IrAuS₂ (P2/c) / r2SCAN shifted to the HSE06 gap / real part of the refractive index for E ∥ b at 589 nm: 3.84 / index of refraction at 589 nm for light polarized 27° from the c-axis: 4.19 / n (λ = 589 nm, E at 35° to a): 4.46
PbCu₇ (I4/mmm) / r2SCAN / minimum optical phonon frequency ω_min at the Γ point (imaginary modes negative): 54.18 cm⁻¹
CoCa₂LiN₂ (P4₂/mnm) / r2SCAN / magnetic moment: 0.3 μB/atom
Bi₄Se₂S (R3̄m) / r2SCAN+D4 / magnetic moment: 0.0 μB/atom
BiSn₄In₇ (C2/m) / r2SCAN / ratio of absorption cross-section to particle volume for a small sphere suspended in water at wavelengths of 400 to 700 nm: 5.4 μm²/μm³ / ratio of absorption cross-section to particle volume for a small sphere suspended in water at wavelengths of 700 to 1350 nm: 1.8 μm²/μm³
Ba2Au4Ge5 (Fmmm) / r2SCAN / interband ε_2 at 3 eV: 13 / interband ε_2 at 5 eV: 6.2
GaZn₂Ti₃ (Cmmm) / HSE06 / minimum optical phonon frequency ω_min at the Γ point (imaginary modes negative): 132.8 cm⁻¹
KCmS₂ (R3̄m) / r2SCAN+rVV10 / average atomic basin volume of potassium from Bader analysis: 20.8 Å3 / ⟨V_Bader⟩(Cm): 19.7 Å3 / average atomic basin volume of sulfur from Bader analysis: 32.9 Å3
Mg3PtO2(BO3)2 (C2/m), at 300 K / r2SCAN / frequency ω at which the normalized cumulative κ_L of 100 nm grains reaches 50%: 146 cm⁻¹ / frequency ω at which the normalized cumulative κ_L of 100 nm grains reaches 90%: 289 cm⁻¹
Ir₃Zr (P6₃/mmc) / r2SCAN / R at λ = 450 nm: 54 % / R at λ = 550 nm: 54 % / R at λ = 633 nm: 55 % / R at λ = 650 nm: 54 %
Cu3PSe4 (I-42m) / HSE06+SOC / ratio of electrical conductivity to relaxation time at 600 K without doping: 0.0011 ×10¹⁸ per Ω m s / ratio of electrical conductivity to relaxation time at 900 K without doping: 0.039 ×10¹⁸ per Ω m s
CaV3Sb4 (Fmmm) / r2SCAN / NN V–Sb separation: 2.73 Å / NN Ca–Sb separation: 3.16 Å
InGaP₂(112) [P4̄m2] [zincblende (110)]/Rb₂Se(110) [Fm3̄m] stack / r2SCAN+rVV10 / ideal work of separation: 0.72 J/m² / shortest interfacial contact distance: 2.64 Å / interface dipole: 2.35 eV
TcSr₂O₃N (Cmcm) / r2SCAN / formation energy per atom: -2.2 eV per atom
Sn₂Ni₃La (P6̄2m) / r2SCAN / ratio of absorption cross-section to particle volume for a small sphere suspended in water at wavelengths of 400 to 700 nm: 18 μm²/μm³ / ratio of absorption cross-section to particle volume for a small sphere suspended in water at wavelengths of 700 to 1350 nm: 6.1 μm²/μm³
MgTeO4 (P2/c) / AMSET without the carriers' screening of phonons (r2SCAN's bands fitted to HSE06's, with spin-orbit coupling) / POP share of the total hole scattering rate at 900 K (pure crystal): 96 % / ratio of the maximum p-type power factor along the best axis to the worst-axis power factor at the same carrier concentration (AMSET, 900 K): 5.0 / maximum p-type power factor along the best axis at 900 K from AMSET: 4.3 μW/(cm K²) / hole conductivity σ_p from AMSET (10¹⁹ holes/cm³, 900 K): 0.00 S/cm / μ_p from AMSET at 900 K and 10¹⁹ holes/cm³: 0.0 cm2/V·s
Cs3Rb2I5 (C2/m) / HSE06 / calculated E_g^dir: 4.94 eV / calculated band gap in the presence of spin-orbit coupling: 4.60 eV / calculated spin-orbit-corrected direct band-gap energy: 4.60 eV
CoLa₂CaO₆ (P2₁/c) / r2SCAN+U / Curie point: 1.1 K / MFA critical temperature T_c: 1.6 K / asymptotic Curie temperature: 1.6 K / magnon band width: 1.5 meV / D_sw: 2.8 meV Å² / exchange stiffness: 0.01 pJ/m
FeMn₂BaH₈ (P3̄) / r2SCAN shifted to the HSE06 gap / n(0): 2.26 / high-frequency dielectric constant: 5.10 / refractive index at a wavelength of 589 nm: 2.38 / double refraction at long wavelengths: 0.129 / birefringence at 589 nm: 0.158 / Abbe value: 12
NiKAsO₄ (R3̄) / r2SCAN+U / root-mean-square displacement of K along one axis at 0 K: 0.060 Å / root-mean-square displacement of Ni along one axis at 0 K: 0.040 Å / root-mean-square displacement of As along one axis at 0 K: 0.035 Å / root-mean-square displacement of O along one axis at 0 K: 0.058 Å
SnCaSr (Pnma) / G₀W₀@r2SCAN (with r2SCAN's spin-orbit coupling added) / calculated spin-orbit-corrected G0W0 minimum direct gap: 0.78 eV / calculated difference between the direct and fundamental band gaps (G0W0+SOC): 0.00 eV
NaAlVF6 (P-31c) / r2SCAN+U / average vanadium spin moment with its induced spin polarisation included: 3 μB
BAsO₃ (P2₁/c) / r2SCAN+rVV10 / elastic constant C46: -16.1 GPa
GaAs(111)B [F4̄3m]/SrUO₄(011̄2) [R3̄m] / r2SCAN+rVV10 with HSE06 band edges / valence band offset E_v(GaAs) − E_v(SrUO₄): 2.79 eV / conduction band offset E_c(GaAs) − E_c(SrUO₄): 0.73 eV
MnCrP₂O₈ (P2₁/m) / r2SCAN+U / specific heat c_v at 298 K: 0.643 J g⁻¹ K⁻¹
SnMn₂LiO₆ (P1) / r2SCAN+U / electric field gradient (EFG) V_zz at lithium nuclei: 0.092 ×10²¹ V/m² / asymmetry parameter η of the Li EFG tensor: 0.90 / absolute value of the nuclear quadrupole coupling constant of lithium: 0.089 MHz / Li NQR frequency ν_NQR (highest line): 0.050 MHz / electric field gradient (EFG) V_zz at tin nuclei: 7.95 ×10²¹ V/m² / asymmetry parameter η of the Sn EFG tensor: 0.18
a-Ta₀.₅₄Si₀.₂₅Zr₀.₂₁O₂.₂₇ / r2SCAN+rVV10 (remark: a learned potential made the glass) / vibrational specific heat (harmonic, T = 500 K): 0.436 J g⁻¹ K⁻¹ / vibrational specific heat (harmonic, T = 600 K): 0.455 J g⁻¹ K⁻¹
CdC₁₀N₂H₈I₂ (Cmmm) / r2SCAN+SOC / ratio of electrical conductivity to relaxation time at 900 K without doping: 0.00019 ×10¹⁸ per Ω m s
B₅P₂Bi₂Sb (R3m), (112̄0) in-plane biaxial strain of -1.2% / PBEsol / energy relative to the unstrained structure: 3.972 meV/atom / avg. in-plane stress (+ = tension): -3.324 GPa
VPaO₅ (Pbcm) / r2SCAN+U / bulk elastic modulus: 157 GPa
C₁₂H₁₀Br₂N₂Zn (P1̄) / r2SCAN+rVV10 shifted to the HSE06 gap / n (λ = 589 nm, E at 29° to a): 1.68 / refractive index at 589 nm for light polarized at 37° to b: 1.97 / index of refraction at 589 nm for light polarized 50° from the c-axis: 2.45
C₃₂H₃₀Cl₄N₄O₄ (P1̄) / r2SCAN+rVV10 / N 2p PDOS per atom integrated over occupied states: 3.2 / centre of gravity of the occupied N 2p states with respect to the top of the valence band: -4.57 eV / Cl 3p PDOS per atom integrated over occupied states: 5.1 / centre of gravity of the occupied Cl 3p states with respect to the top of the valence band: -3.21 eV